DFT results

We ran r2SCAN on Nb3Tc (space group Fm-3m) and found that its cell volume (Z = 4) is 269.4 Å³.

When K2AgAuO4 (space group Immm) is calculated with r2SCAN, the unit cell volume (16 atoms) is 300.8 Å³.

When the palladium lead fluoride PdPbF$_6$ (space group No. 148) is calculated with r2SCAN (remark: doubtful: two programs disagree under PBEsol), the unit-cell volume (hexagonal axes, Z = 3) is 370.4 Å³.

We ran r2SCAN on face-centered cubic Al and found that its conventional cell volume is 63.71 Å³ and its number of atoms in the cell is 4.

When the niobium aluminum carbide Nb$_3$Al$_3$C$_5$ (space group No. 194) is calculated with PBEsol, the cell volume is 243.1 Å³ and the number of formula units Z is 2.

We ran PBEsol on the cesium cadmium arsenide Cs$_4$CdAs$_2$ (space group No. 166) and found that its conventional cell volume (hexagonal axes) is 967.5 Å³ and its number of atoms in the cell is 21.

We ran LAK on the potassium silver gold telluride K$_2$AgAuTe$_2$ (space group No. 187) and found that its unit cell volume (Z = 1) is 198.4 Å³ and its volume per atom is 33.07 Å³.

When the zinc tin oxide ZnSnO$_3$ (space group No. 12) is calculated with SevenNet-0 (machine-learned potential), the volume of the conventional unit cell is 254.9 Å³ and the number of atoms in the cell is 20.

We ran LDA on Na$_2$ScSbSe$_4$ (space group No. 10) and found that its unit cell volume is 183.9 Å³ and its number of atoms in the cell is 8.

When hexagonal La2O2S (space group P-3m1) is calculated with PBE+D3(BJ), the unit cell volume is 98.02 Å³ and the number of atoms in the cell is 5.

We ran LDA on intermetallic PtAgIr$_3$ (space group No. 160) and found that its cell volume (hexagonal axes, Z = 3) is 217.6 Å³.

When ZrPdCu (space group I4mm) is calculated with r2SCAN, the cell volume V is 97.80 Å³ and the number of formula units Z is 2.

We ran r2SCAN on the vanadium chromium carbide V$_2$CrC$_2$ (space group No. 139) and found that its unit cell volume is 103.0 Å³, its number of formula units Z is 2 and its volume per atom is 10.30 Å³.

We ran LDA on H2NiO2 (space group P-3m1) and found that its cell volume is 34.66 Å³, its number of formula units Z is 1 and its volume per atom is 6.932 Å³.

We ran rVV10 on the zirconium titanium vanadium sulfide ZrTiVS$_6$ (space group No. 8) and found that its cell volume V (Z = 2) is 364.5 Å³.

We ran PET-OMAD-S (machine-learned potential) on the strontium calcium tin sulfide Sr$_3$Ca$_3$SnS$_8$ (space group No. 166) and found that its volume of the conventional unit cell (hexagonal axes, Z = 3) is 1148 Å³.

We ran r2SCAN+U on La$_4$Cu$_2$ZnMoO$_{12}$ (space group No. 12) and found that its unit-cell volume is 1202 Å³ and its number of formula units Z is 4.

We ran LDA on the lanthanum gold cobalt antimonide La$_2$AuCoSb$_4$ (space group No. 115) and found that its cell volume V (Z = 1) is 192.1 Å³.

We ran PBEsol on Al$_3$B$_2$As$_5$ (space group No. 44) and found that its volume of the conventional unit cell (Z = 2) is 375.6 Å³ and its volume per atom is 18.78 Å³.

We ran PET-OMat-S (machine-learned potential) on the indium aluminum gallium phosphide In$_3$AlGaP$_5$ (space group No. 8) and found that its cell volume V is 480.3 Å³, its number of atoms in the cell is 20 and its volume per atom is 24.02 Å³.

We ran SevenNet-0 (machine-learned potential) on the manganese aluminum germanide MnAlGe (space group No. 107) and found that its unit cell volume (6 atoms) is 80.57 Å³ and its volume per atom is 13.43 Å³.

We ran r2SCAN on TiNbRu2 (space group P4/mmm) and found that its unit cell volume (Z = 1) is 60.16 Å³.

When La5As4S (space group I4/mmm) is calculated with PBEsol, the cell volume (20 atoms) is 554.8 Å³.

We ran PBEsol on the lithium scandium telluride LiScTe$_2$ (space group No. 164) and found that its unit cell volume (4 atoms) is 98.57 Å³.

We ran MACE-MPA-0 (machine-learned potential) on NaBa$_2$O$_6$I (space group No. 225) and found that its conventional cell volume is 607.3 Å³ and its number of atoms in the cell is 40.

When In2Ga3TiSb6 (space group Pmm2) is calculated with PBE, the unit cell volume is 395.1 Å³ and the number of atoms in the cell is 12.

When the sodium cobalt hydride Na$_3$CoH$_6$ (space group No. 225) is calculated with r2SCAN, the unit cell volume (Z = 4) is 390.0 Å³.

When Cs$_3$Rb(SeO$_3$)$_2$ (space group No. 164) is calculated with r2SCAN+rVV10, the unit cell volume is 278.8 Å³ and the number of formula units Z is 1.

When Ti4BN3 (space group Pm-3m) is calculated with PET-MAD-S 1.6 (machine-learned potential), the unit cell volume (8 atoms) is 79.64 Å³.

When TiNb7N12 (space group Pm) is calculated with r2SCAN, the conventional cell volume is 197.4 Å³ and the number of formula units Z is 1.

We ran r2SCAN on Ba$_3$SrZr$_2$Nb$_2$O$_{12}$ (space group No. 147) and found that its volume of the unit cell is 596.8 Å³ and its number of formula units Z is 2.

When intermetallic Nb$_5$Ga$_3$ (space group No. 140) is calculated with r2SCAN, the volume of the conventional unit cell is 537.9 Å³ and the number of formula units Z is 4.